With r2SCAN+rVV10, we obtain for Eu$_{11}$Zn$_6$Sb$_{12}$ [C2/m, monoclinic] a net magnetization of 2.65 Bohr magnetons per atom. With r²SCAN, we obtain for Co$_6$Pt$_{12}$Cu [R$\bar{3}$, rhombohedral] a worst-axis ρ$_{0λ}$ of 15.8 ×10⁻¹⁶ Ω m² and a current spin polarisation P of 61 %. With r2SCAN+rVV10, we obtain for SrScO2 [P4/mmm] a formation energy per atom of -3.14 eV atom⁻¹. With r2SCAN+U, we obtain for NaPbMoF6 [P-31c] an electric field gradient (EFG) V$_{zz}$ at molybdenum nuclei of 1.19 ×10²¹ V/m², a η of the EFG at Mo of 0.00, an abs(C$_Q$) for Mo of 0.631 MHz, a highest NQR transition frequency for Mo of 0.189 MHz, an electric field gradient (EFG) V$_{zz}$ at fluorine nuclei of 7.65 ×10²¹ V/m² and a η of the EFG at F of 0.40. With AM05, we obtain for a (11$\bar{2}$0)-oriented ordered Ga$_{0.75}$Al$_{0.25}$P$_{0.25}$As$_{0.75}$ surface [P3m1, trigonal] (5.9 Å film) an E$_{vac}$ − E$_{CBM}$ of 4.33 eV. With r2SCAN+U, we obtain for Ba2La2Mn4O11 [Cmmm] an E_above_hull of 0.0 meV per atom and a density ρ of 6.40 g/cm³. With rev-vdW-DF2, we obtain for a (100)-oriented Zr$_2$MoGe$_2$ surface [P4/mbm, tetragonal] (6.8 Å film) a calculated VBM–CBM gap of 0.00 eV. With r²SCAN, we obtain for Os3GaAlGe3 [P-4] a V/N of 15.0 Å³ per atom. Calculations on Mg$_2$MoCo$_5$B$_2$ [P4/mbm, tetragonal] with r²SCAN yield a formation energy per atom of -0.05 eV atom⁻¹. Calculations on K$_2$Tl$_2$Se$_2$S [C2/m, monoclinic] with r2SCAN+rVV10 yield an electric field gradient (EFG) V$_{zz}$ at selenium nuclei of -7.11 ×10²¹ V/m², a η of the EFG at Se of 0.43, an electric field gradient (EFG) V$_{zz}$ at sulfur nuclei of 24.8 ×10²¹ V/m², a η of the EFG at S of 0.03, an abs(C$_Q$) for S of 41.6 MHz and a highest NQR transition frequency for S of 20.8 MHz. With r2SCAN+rVV10, we obtain for Tl$_4$Ru$_2$OCl$_{10}$ [I4/mmm, tetragonal] a nearest-neighbour Ru–O distance of 1.83 angstrom, a nearest-neighbour Ru–Cl distance of 2.32 angstrom and a nearest-neighbour Tl–Cl distance of 3.19 angstrom. With r2SCAN+rVV10 with HSE06 band edges, we obtain for a phosphorus substitutional on silicon (PSi) in CaAg$_2$SiSe$_4$ [I222, orthorhombic] a (+/−) transition level above the valence band of 0.15 eV and a (+/−) transition level below the conduction band of 0.65 eV. Calculations on La$_4$NSe$_2$S [P2/m, monoclinic] with r2SCAN+rVV10 yield a Drude plasma frequency of 2.85 eV, a square root of the mean-square Fermi velocity of 4.17 ×10⁵ m/s, an electrical resistivity times electron MFP of 27.5 ×10⁻¹⁶ Ω m², a minimum plasma energy ħω_p of 2.39 eV, a Drude plasma energy (maximum over directions) of 3.16 eV and a ρλ product along the best axis of 23.3 ×10⁻¹⁶ Ω m². With r²SCAN, we obtain for Sc$_2$TiSi$_2$ [P4/mbm, tetragonal] a V/N of 18.2 Å³ per atom. Calculations on BaZnBiSb [I4/mmm, tetragonal] with r2SCAN+rVV10 yield a formation energy per atom of -0.72 eV atom⁻¹. Calculations on LiAg$_2$ScF$_6$ [P2$_1$/c, monoclinic] with r²SCAN yield a mean atoms-in-molecules (AIM) basin volume for Li of 3.0 Å3, a mean atoms-in-molecules (AIM) basin volume for Ag of 18.0 Å3, a mean atoms-in-molecules (AIM) basin volume for Sc of 7.9 Å3 and a mean atoms-in-molecules (AIM) basin volume for F of 12.8 Å3.